Calculated properties

ordered CuIn$_{0.5}$Al$_{0.5}$S$_2$ [I-4, no. 82] by r2SCAN (remark: signs depend on the cell's orientation) => second-harmonic generation coefficient d31 -15.4 pm/V, second-harmonic generation coefficient d14 2.22 pm/V
Eu$_2$Be$_2$GeO$_7$ [P-42$_1$m, no. 113] by r2SCAN => largest spin magnetic moment in an atom-centered sphere 5.96 Bohr magnetons, avg. spin splitting (VBM − 1 eV to VBM) 0.010 eV, mean spin-splitting energy over the first 1 eV of the unoccupied bands 0.004 eV, energy by which the best altermagnetic configuration is favored over the best non-altermagnetic one -0.3 meV per magnetic atom
a-Hf$_{19.9}$Zr$_{16.9}$O$_{42.3}$N$_{20.9}$ by r2SCAN+rVV10 (remark: a learned potential made the glass) => harmonic vibrational heat capacity per unit mass at 100 K 0.130 J g⁻¹ K⁻¹, harmonic vibrational heat capacity per unit mass at 150 K 0.195 J g⁻¹ K⁻¹, harmonic vibrational heat capacity per unit mass at 200 K 0.246 J g⁻¹ K⁻¹, harmonic vibrational heat capacity per unit mass at 250 K 0.284 J g⁻¹ K⁻¹, harmonic vibrational heat capacity per unit mass at 300 K 0.312 J g⁻¹ K⁻¹, harmonic vibrational heat capacity per unit mass at 400 K 0.347 J g⁻¹ K⁻¹
Cs$_3$Y(PO$_4$)$_2$ [P2$_1$, no. 4], electron trapped by its own lattice distortion by r2SCAN => E$_{trap}$ 0.27 eV, E$_c$ − E$_t$ 1.50 eV, lattice distortion energy 1.23 eV
Ba3As2O [Pbam] by r2SCAN+rVV10 => rms atomic displacement of barium per Cartesian direction at 298 K 0.112 angstrom, rms atomic displacement of arsenic per Cartesian direction at 298 K 0.118 angstrom, rms atomic displacement of oxygen per Cartesian direction at 298 K 0.129 angstrom
ScPtSi$_3$ [Cmmm, no. 65] by r2SCAN => mean Sc Bader volume 11.6 Å3, mean Pt Bader volume 26.5 Å3, mean Si Bader volume 15.4 Å3
SrPdZnSb$_2$ [P4/nmm, no. 129] by r2SCAN => Sb 5p orbital occupancy per atom 4.1, occupied Sb 5p band center relative to the Fermi level -3.45 eV
K$_3$W$_2$Br$_9$ [P6$_3$/m, no. 176] by HSEsol => formation energy per atom -1.1 eV atom⁻¹
Sn$_5$Sb$_6$ [R-3m, no. 166] by r2SCAN => incompressibility 43 GPa
Na3Li2PuO6 [C2/m] by r2SCAN => calculated bandgap 2.1 eV
Ca$_2$LaAu$_6$ [P6/mmm, no. 191] by r2SCAN => cell volume per atom 23 Å3/atom
YNi$_4$Sn$_6$ [I-42m, no. 121] by r2SCAN => ρλ along the worst axis 24.8 ×10⁻¹⁶ Ω m²